Ta6CuPd3 [Amm2, no. 38] by EAM (force field) → G_Hill 48.06 GPa, Hill Young's modulus EH 130.9 GPa, highest Γ-point phonon frequency of the simulation cell 178.6 cm^-1, enthalpy of mixing ΔH_mix from the I4/mmm end members Ta3Pd2 and Ta3Cu2 -0.308 meV atom⁻¹, Poisson's ratio νH in the Hill approximation 0.362, vL (polycrystal) 3.942 km s⁻¹
Cd2TeSe [P-4m2, no. 115], cadmium 3d core state, reference: cadmium, in space group 194 by DFT-r2SCAN → BE relative to the VBM 404.51 eV, core-level binding energy shift -0.69 eV, initial-state contribution to the core-level shift -1.59 eV, final-state contribution to the CLS 0.89 eV
InGaO3 [R-3, no. 148], O self-interstitial by r2SCAN with HSE06 band edges → zero-phonon line for electron capture in charge state +1 2.25 eV, reorganisation energy λ for electron capture by a centre of charge +1 1.01 eV, average phonon energy for electron capture in charge state +1 71 meV, lower bound on the Huang–Rhys factor S for electron capture in charge state +1 14.1, PL band maximum ħω_max for radiative capture of a CBM electron in charge state +1 1.25 eV
Cu2Mn3Ti(PO4)6 [P1, no. 1] by r2SCAN+U → effective density of states in the valence band at room temperature 3.4e+20 cm⁻³, splitting between the top valence band and the next same-spin band 0.08 eV, splitting between the highest spin-up and highest spin-down valence states 0.63 eV
Mn4Fe2Pb3Ge3 [Pmmm, no. 47], 1 + 1 superlattice by PET-OMat-S (machine-learned potential) → G_Hill 56.07 GPa, Hill Young's modulus EH 137.2 GPa, Poisson's ratio νH in the Hill approximation 0.224, vL (polycrystal) 4.111 km s⁻¹, polycrystalline transverse sound velocity 2.453 km s⁻¹, θD from the mean sound velocity 312.0 K
Cd4S3Se [I4/mmm, no. 139], -1% uniaxial strain along [100] by r2SCAN-L → energy relative to the unstrained structure 1.894 meV atom⁻¹, axial stress under uniaxial loading (tensile positive) -1.122 GPa
CeTa2VO8 [C2/m] by r2SCAN+U → Ce-site μ_spin magnitude (incl. SOC) 0.80 μB, V-site μ_spin magnitude (incl. SOC) 1.61 μB, net μ_spin (SOC) 2.99 μB per formula unit
La3IrIn3Si2 [P-62m] by DFT-r2SCAN → ε″ (interband, 3 eV) 20, ε″ (interband, 5 eV) 7.6
Ag3NiCl6 [R-3, no. 148] by r2SCAN+U → unscreened plasma frequency 0.61 eV, RMS Fermi velocity 0.99 ×10⁵ m/s, ρ0 × λ 140 ×10⁻¹⁶ Ω m², ωp,min 0.50 eV, highest plasma frequency ωp in any direction 0.65 eV, ρλ along the most favorable axis 125 ×10⁻¹⁶ Ω m²
Li13Si4 [Pbam, no. 55] by DFT-r2SCAN → shear modulus 28.6 GPa, Young's modulus E 66.4 GPa, Poisson's ratio 0.16, density 1.27 g/cm^3, bulk modulus (K) 32.8 GPa, universal anisotropy index (5G_V/GR + KV/KR − 6) 0.18; vs experiment: density = 1.24 g/cm³
h-BN, Cd-on-B substitution by r2SCAN+rVV10 with HSE06 band edges (remark: further charges may be stable) → zero-phonon line for electron capture in charge state 0 2.49 eV, reorganisation energy λ for electron capture by a centre of charge 0 0.42 eV, average phonon energy for electron capture in charge state 0 136 meV, classical barrier for nonradiative electron capture in the 0 charge state 2.53 eV, PL band maximum ħω_max for radiative capture of a CBM electron in charge state 0 2.07 eV, emission linewidth at room temperature for electron capture by the 0 charge state 0.57 eV
SrZnCo(PO4)2 [P-1] by r2SCAN+U → magnetic moment per atom 0.0 Bohr magnetons per atom
α-Mg3Bi2 [P-3m1, no. 164], free holes by r2SCAN + spin-orbit coupling (remark: The undoped crystal's own electrons and holes change the coefficient by 10 μV/K or more up to 10²⁰ per cm³ at 300 K, up to 10²⁰ at 600 K and up to 10²⁰ at 900 K, and the second set's often at heavier doping and lower temperature too. Those values, of which some even have their sign reversed, hang on the overlap, and on giving electrons and holes the same relaxation time. r2SCAN can close a real gap. HSE06 gives these bands no gap) → maximum PF/τ at room temperature 2.5 ×10¹⁰ W/(m K² s), maximum PF/τ at 600 K 9.0 ×10¹⁰ W/(m K² s), maximum PF/τ at 900 K 18 ×10¹⁰ W/(m K² s)
Ti2Mn2Co2GaAl [P-4m2, no. 115] by PET-OMat-S (machine-learned potential) → lowest zone-center optical phonon frequency (negative if imaginary) 150.2 cm^-1
Zr6CrRu5 [Immm] by DFT-r2SCAN → average volume per atom 17 Å³/atom
SrMn3Cr4O12 [Im-3] by r2SCAN+U (remark: metallic, and in good metals electrons carry most of the heat) → ratio of bulk modulus to shear modulus 2.10, longitudinal sound velocity 8.11 km s⁻¹, shear wave velocity 4.38 km s⁻¹, average sound velocity 4.88 km s⁻¹, θD 674 K, κ_min 2.0 W/m·K
Sc2GaAl3 [Fmmm, no. 69] by DFT-r2SCAN → scandium 3d occupation number per atom 2.0, mean energy of the filled scandium 3d states measured from the Fermi level -1.81 eV, gallium 4s occupation number per atom 1.0, mean energy of the filled gallium 4s states measured from the Fermi level -7.33 eV, gallium 4p occupation number per atom 2.4, mean energy of the filled gallium 4p states measured from the Fermi level -3.35 eV
MgInVO4 [C2/m, no. 12] by r2SCAN+U → electron effective mass m* 6.80 m_0
Nd4N2Te3 [Pnma] by r2SCAN+rVV10 → ΔE(VB1–VB2) 0.00 eV
Al0.25Sc0.75B2 [P6/mmm, no. 191], substitutionally disordered alloy by DFT-r2SCAN → average Al–B bond length 2.49 Å, average Sc–B bond length 2.50 Å
PbAu2Cl8 [I422] by r2SCAN+rVV10 → effective mass of electrons in the (001) plane 1.9 m_0, me* along c 0.50 m_0
NaLiSnAs2 [C2/m, no. 12] by r2SCAN+rVV10 → VBM-referenced center of mass of the occupied As 4p partial DOS -2.04 eV
K2NaLiS2 [Ibam] by DFT-r2SCAN → potassium 3p occupation number per atom 6.0, VBM-referenced center of mass of the occupied K 3p partial DOS -13.30 eV, sulfur 3p occupation number per atom 5.4, VBM-referenced center of mass of the occupied S 3p partial DOS -0.76 eV
CaBi2ZrO6 [R3, no. 146] by DFT-r2SCAN → oxygen 2p occupation number per atom 5.0, VBM-referenced center of mass of the occupied O 2p partial DOS -2.17 eV